compound; space group; case; theory; remark; result
tetragonal TaZnGaSi; I-4m2, tetragonal; -; HISS; -; minimum optical phonon frequency ω_min at the Γ point (imaginary modes negative) 77.34 cm-1
monoclinic B6N6H10; C2/c, monoclinic; -; HSE; -; calculated bandgap energy 5.59 eV
triclinic ZnTiSb2O6; P1, triclinic; -; r²SCAN; -; average volume per atom 13.6 Å³ per atom
amorphous Ta70C30; -; -; r²SCAN; "a learned potential made the glass; this method failed its lab check"; "thermal conductivity at 100 K 1.69 W/m·K; thermal conductivity at 150 K 2.37 W/m·K; thermal conductivity at 200 K 3.03 W/m·K; thermal conductivity at 250 K 3.68 W/m·K; thermal conductivity at 400 K 5.59 W/m·K; thermal conductivity at 500 K 6.84 W/m·K"
RbGeSbBr6; P312; -1% uniaxial strain along [0001]; r²SCAN; -; "minimum optical phonon frequency ω_min at the Γ point (imaginary modes negative) -62.95 cm-1; mean electronic dielectric constant ε∞ 3.823; long-wavelength index of refraction (isotropic average) 1.955"
tetragonal CaCuIn6; P4/mmm, tetragonal; -; r²SCAN; metallic, and in good metals electrons carry most of the heat; "Pugh's ductility index (B/G) 3.10; longitudinal acoustic velocity 3.31 km/s; transverse speed of sound 1.57 km/s; average sound velocity 1.77 km/s; Debye temp. 180 K; minimum lattice thermal conductivity 0.42 W/m·K"
monoclinic Ba2InTe4; P21/m, monoclinic; -; r²SCAN; -; average volume per atom 38.8 Å³ per atom
cubic Dy2Tc2O7; Fd-3m, cubic; -; r²SCAN; 4f levels left out; calculated bandgap energy 1.50 eV
Pt5Ni2Si; Pbam; neutral Pt vacancy (next to 4 Ni, 6 Pt and 2 Si), 32-atom cell; PBEsol+DMFT; -; "maximum long-time d-shell magnetic moment in the paramagnetic phase 0.494 μB; maximum short-time (τ = 0) d-shell moment 1.065 μB"
rhombohedral AlNb3(AsO4)6; R3, rhombohedral; -; r²SCAN; -; "piezoelectric stress coefficient e33 maximized over crystal orientation 0.08 C m⁻²; max. longitudinal piezo coefficient d 1.1 pC/N; highest piezoelectric d constant for shear deformation 2.8 pC/N; hydrostatic charge coefficient dh (absolute value) 1.6 pC/N; maximum longitudinal piezoelectric voltage coefficient g33* 10.5 mV m/N; maximum thickness-mode electromechanical coupling coefficient k_t² 0.1 %"
orthorhombic LiTl2SnBr5; Cmc21, orthorhombic; -; r2SCAN+rVV10 shifted to the HSE06 gap; -; "long-wavelength refractive index 2.20; high-frequency relative permittivity 4.85; real part of the complex refractive index at 589 nm 2.33; long-wavelength birefringence 0.058; birefringence at a wavelength of 589 nm 0.064; reciprocal dispersive power 13"
monoclinic Fe4OF7; Cc, monoclinic; -; r2SCAN+U; -; average volume per atom 11.9 Å³ per atom
Tl2Ge2O7; Imma; -; r²SCAN; -; "shear modulus μ 71 GPa; Young's modulus E 189 GPa"
Pt9Cu2Zn; P4/mmm; -; r²SCAN; -; "mean net atomic charge of Pt from Bader analysis -0.21 e; mean net atomic charge of Cu from Bader analysis 0.51 e; mean net atomic charge of Zn from Bader analysis 0.83 e"
monoclinic BaMg3TiN4; Cm, monoclinic; -; r²SCAN; -; "frequency of the most intense Raman mode 751 cm-1; area % of the strongest Raman peak 16; Raman efficiency dS/dΩ of the most intense line 300 ×10⁻⁹ per cm per sr; sum of the scattering efficiencies of all Raman lines 1900 ×10⁻⁹ per cm per sr; ⟨ε∞⟩ 5.87"
orthorhombic Co6Sn5Al; Cmmm, orthorhombic; (010)-plane biaxial strain: +3.6%, cell clamped out of plane; r²SCAN; -; "density of states N(E) averaged over approximately EF ± 0.4 eV 0.285 states/eV per atom; DOS spin polarization near EF 12.68 %; highest spin magnetic moment among all atomic sites 1.075 μB; strain energy 32.49 meV/atom; mean in-plane stress σ∥ (positive = tensile) 8.729 GPa"